{"formula": "cubic PbS(100) with a tetragonal YPO4(110) overlayer", "xc": "r2SCAN+rVV10", "ideal work of separation [J/m2]": 0.389, "d_min (film–substrate) [Å]": 2.70, "interface dipole potential step ΔV [eV]": 0.395}
{"formula": "1T-vanadium ditelluride", "sg": "P-3m1", "xc": "DFT-LDA", "average DOS within approximately ±0.4 eV of the Fermi level [states/eV per atom]": 0.849, "spin polarization near the Fermi level [%]": 8.79, "largest local magnetic moment (spin contribution) [μB]": 0.439}
{"formula": "BaLa1.5Y0.5PdO5", "sg": "P4/mbm", "case": "random alloy", "xc": "HSE06 hybrid DFT", "separation between the VBM and the conduction-band edge close to wave vector (0.18, 0.18, 0.42) [eV]": 4.23, "separation between the VBM and the conduction-band edge close to wave vector (0.32, 0.25, 0.5) [eV]": 4.26, "gap from the valence band maximum to the conduction band edge at A [eV]": 4.30, "bandgap to the zone-center conduction band edge [eV]": 4.38, "Ec(M) − E_VBM [eV]": 4.42}
{"formula": "Ga3Al2P3S3", "sg": "Pmm2", "case": "Mg on Ga's site, site 2h at 0.5 0.17 0.49, in the growth that favours it most", "xc": "r2SCAN with HSE06 band edges", "E_form at the VBM (q = 0) [eV]": 2.39, "E_form at the VBM (q = -1) [eV]": 2.53}